Computed values

Crystal & Space group & Functional & Elastic constant (C11) [GPa] & Elastic constant (C12) [GPa] & Elastic constant (C13) [GPa] & Elastic constant (C33) [GPa] & Elastic constant (C44) [GPa] & Elastic constant (C66) [GPa] \\
\hline
La2CuGa7 & #99 & DFT (r2SCAN) & 119 & 46.7 & 65.6 & 125 & 55.1 & 48.1 \\